DFT (r2SCAN) run on Pt2Cu [#63] finished: ⟨V_Bader⟩(Pt) = 16.2 Å^3, ⟨V_Bader⟩(Cu) = 10.1 Å^3
r2SCAN+rVV10 run on Y3MgC3 [#51] finished: ⟨V_Bader⟩(Y) = 17.3 Å^3, ⟨V_Bader⟩(Mg) = 28.3 Å^3, ⟨V_Bader⟩(C) = 17.7 Å^3
r2SCAN+U run on SrNiCr2O8 [#148] finished: ⟨V_Bader⟩(Sr) = 17.4 Å^3, ⟨V_Bader⟩(Ni) = 8.5 Å^3, ⟨V_Bader⟩(Cr) = 7.0 Å^3, ⟨V_Bader⟩(O) = 13.5 Å^3
DFT (r2SCAN) run on Ca2Zn2Sn3 [#63] finished: ⟨V_Bader⟩(Ca) = 15.6 Å^3, ⟨V_Bader⟩(Zn) = 19.0 Å^3, ⟨V_Bader⟩(Sn) = 35.0 Å^3
r2SCAN+rVV10 run on ordered Sr0.5Ca0.5AgCl3 [#146] finished: ⟨V_Bader⟩(Ag) = 19.8 Å^3, ⟨V_Bader⟩(Sr) = 18.8 Å^3, ⟨V_Bader⟩(Ca) = 13.2 Å^3, ⟨V_Bader⟩(Cl) = 31.5 Å^3
r2SCAN+U run on ZnMnGe2O6 [#14] finished: ⟨V_Bader⟩(Zn) = 10.0 Å^3, ⟨V_Bader⟩(Mn) = 9.9 Å^3, ⟨V_Bader⟩(Ge) = 7.9 Å^3, ⟨V_Bader⟩(O) = 14.4 Å^3
DFT (r2SCAN) run on Ta4Ni5Sn5 [#82] finished: ⟨V_Bader⟩(Ta) = 16.0 Å^3, ⟨V_Bader⟩(Ni) = 16.4 Å^3, ⟨V_Bader⟩(Sn) = 22.7 Å^3
r2SCAN+rVV10 run on RbCd2InBr6 [#15] finished: ⟨V_Bader⟩(Rb) = 29.0 Å^3, ⟨V_Bader⟩(Cd) = 19.5 Å^3, ⟨V_Bader⟩(In) = 29.1 Å^3, ⟨V_Bader⟩(Br) = 38.8 Å^3
DFT (r2SCAN) run on Y3Pd5Cu2 [#127] finished: ⟨V_Bader⟩(Y) = 15.1 Å^3, ⟨V_Bader⟩(Pd) = 21.7 Å^3, ⟨V_Bader⟩(Cu) = 13.2 Å^3
r2SCAN+rVV10 run on NbWTe4 [#8] finished: ⟨V_Bader⟩(Nb) = 14.8 Å^3, ⟨V_Bader⟩(W) = 17.0 Å^3, ⟨V_Bader⟩(Te) = 31.2 Å^3
DFT (r2SCAN) run on LaSc2Pd9 [#123] finished: ⟨V_Bader⟩(La) = 17.8 Å^3, ⟨V_Bader⟩(Sc) = 10.0 Å^3, ⟨V_Bader⟩(Pd) = 18.0 Å^3
r2SCAN+rVV10 run on ErW(CN)8·4H2O [#129] finished: ⟨V_Bader⟩(Er) = 12.5 Å^3, ⟨V_Bader⟩(W) = 10.2 Å^3, ⟨V_Bader⟩(C) = 10.2 Å^3, ⟨V_Bader⟩(O) = 18.1 Å^3, ⟨V_Bader⟩(N) = 21.1 Å^3, ⟨V_Bader⟩(H) = 1.9 Å^3
DFT (r2SCAN) run on BaAg2Sn2 [#12] finished: ⟨V_Bader⟩(Ba) = 28.2 Å^3, ⟨V_Bader⟩(Ag) = 24.2 Å^3, ⟨V_Bader⟩(Sn) = 29.3 Å^3
DFT (r2SCAN) run on Cs2HAsO4·2H2O [#14] finished: ⟨V_Bader⟩(Cs) = 35.8 Å^3, ⟨V_Bader⟩(H) = 1.7 Å^3, ⟨V_Bader⟩(As) = 8.3 Å^3, ⟨V_Bader⟩(O) = 18.7 Å^3
DFT (r2SCAN) run on MoMnGaC [#187] finished: ⟨V_Bader⟩(Mo) = 13.7 Å^3, ⟨V_Bader⟩(Mn) = 10.0 Å^3, ⟨V_Bader⟩(Ga) = 16.3 Å^3, ⟨V_Bader⟩(C) = 9.4 Å^3
DFT (r2SCAN) run on ScZr3Co2 [#26] finished: ⟨V_Bader⟩(Sc) = 12.4 Å^3, ⟨V_Bader⟩(Zr) = 18.6 Å^3, ⟨V_Bader⟩(Co) = 23.1 Å^3
r2SCAN+rVV10 run on PaPuSe4 [P4/mmm] finished: ⟨V_Bader⟩(Pa) = 20.0 Å^3, ⟨V_Bader⟩(Pu) = 20.6 Å^3, ⟨V_Bader⟩(Se) = 29.3 Å^3
DFT (r2SCAN) run on VRuRhGa [#216] finished: ⟨V_Bader⟩(V) = 9.2 Å^3, ⟨V_Bader⟩(Ru) = 16.8 Å^3, ⟨V_Bader⟩(Rh) = 16.7 Å^3, ⟨V_Bader⟩(Ga) = 11.2 Å^3
r2SCAN+U run on Ca2ZrMoO6 [#14] finished: ⟨V_Bader⟩(Ca) = 11.7 Å^3, ⟨V_Bader⟩(Zr) = 9.9 Å^3, ⟨V_Bader⟩(Mo) = 10.5 Å^3, ⟨V_Bader⟩(O) = 13.5 Å^3
DFT (r2SCAN) run on Zr2FeP2 [#12] finished: ⟨V_Bader⟩(Zr) = 13.4 Å^3, ⟨V_Bader⟩(Fe) = 12.3 Å^3, ⟨V_Bader⟩(P) = 20.8 Å^3
DFT (r2SCAN) run on CaTi4S8 [#166] finished: ⟨V_Bader⟩(Ca) = 11.9 Å^3, ⟨V_Bader⟩(Ti) = 9.3 Å^3, ⟨V_Bader⟩(S) = 26.6 Å^3
r2SCAN+rVV10 run on NaLa4Se5 [I4/m] finished: ⟨V_Bader⟩(Na) = 9.3 Å^3, ⟨V_Bader⟩(La) = 23.3 Å^3, ⟨V_Bader⟩(Se) = 35.2 Å^3
DFT (r2SCAN) run on Pd6Te [R-3m] finished: ⟨V_Bader⟩(Pd) = 15.5 Å^3, ⟨V_Bader⟩(Te) = 18.0 Å^3
DFT (r2SCAN) run on TiNi14Al [#123] finished: ⟨V_Bader⟩(Ti) = 8.7 Å^3, ⟨V_Bader⟩(Ni) = 11.5 Å^3, ⟨V_Bader⟩(Al) = 4.9 Å^3
DFT (r2SCAN) run on U2Ni12P7 [#174] finished: ⟨V_Bader⟩(U) = 18.2 Å^3, ⟨V_Bader⟩(Ni) = 10.4 Å^3, ⟨V_Bader⟩(P) = 14.0 Å^3
DFT (r2SCAN) run on ScRh6Ir [#123] finished: ⟨V_Bader⟩(Sc) = 9.2 Å^3, ⟨V_Bader⟩(Rh) = 15.0 Å^3, ⟨V_Bader⟩(Ir) = 15.4 Å^3
DFT (r2SCAN) run on Cu3Ni3S8 [#166] finished: ⟨V_Bader⟩(Cu) = 12.1 Å^3, ⟨V_Bader⟩(Ni) = 9.3 Å^3, ⟨V_Bader⟩(S) = 19.5 Å^3
DFT (r2SCAN) run on CrTa6C3S6 [C2/m] finished: ⟨V_Bader⟩(Cr) = 10.2 Å^3, ⟨V_Bader⟩(Ta) = 11.6 Å^3, ⟨V_Bader⟩(C) = 11.8 Å^3, ⟨V_Bader⟩(S) = 21.6 Å^3
r2SCAN+U run on MnSb3(PO4)6 [#1] finished: ⟨V_Bader⟩(Mn) = 7.6 Å^3, ⟨V_Bader⟩(Sb) = 8.4 Å^3, ⟨V_Bader⟩(P) = 2.8 Å^3, ⟨V_Bader⟩(O) = 15.7 Å^3
DFT (r2SCAN) run on Rh2PdZn3 [#65] finished: ⟨V_Bader⟩(Rh) = 16.4 Å^3, ⟨V_Bader⟩(Pd) = 16.1 Å^3, ⟨V_Bader⟩(Zn) = 10.6 Å^3
r2SCAN+rVV10 run on SrAg2MgCl6 [#146] finished: ⟨V_Bader⟩(Ag) = 20.3 Å^3, ⟨V_Bader⟩(Sr) = 18.5 Å^3, ⟨V_Bader⟩(Mg) = 5.6 Å^3, ⟨V_Bader⟩(Cl) = 30.0 Å^3
r2SCAN+rVV10 run on KAmPo2 [#166] finished: ⟨V_Bader⟩(K) = 23.0 Å^3, ⟨V_Bader⟩(Am) = 24.5 Å^3, ⟨V_Bader⟩(Po) = 54.4 Å^3